Computed values

[PET-OMAD-S (machine-learned potential)] W-Ti-Pt compound WTi2Pt (space group P4/mmm): cell volume = 60.88 Å³, number of atoms in the cell = 4, volume per atom = 15.22 Å³